Computed values

Task: estimate the r²SCAN result for scheelite-type HfGeO4.
Answer: r2SCAN full-QHA average linear CTE at 300 K 4.8 ppm/°C and r²SCAN fraction of the positive part of CTE(300 K) compensated by modes with γ_i < 0 0.00 %

Q: What does r²SCAN give for Li3Ag2F4 [P-3m1]?
A: The r2SCAN full-QHA average linear CTE at 300 K is 39.4 ppm/°C, the r²SCAN fraction of the positive part of CTE(300 K) compensated by modes with γ_i < 0 is 0.00 % and the Eα² at 300 K (Young's modulus E, mean linear CTE α from r2SCAN) is 87.2 J/(m³ K²).

Q: What does r²SCAN give for WNi6Al [P4/mmm]?
A: The r2SCAN full-QHA average linear CTE at 300 K is 10.1 ppm/°C and the r²SCAN fraction of the positive part of CTE(300 K) compensated by modes with γ_i < 0 is 0.00 %.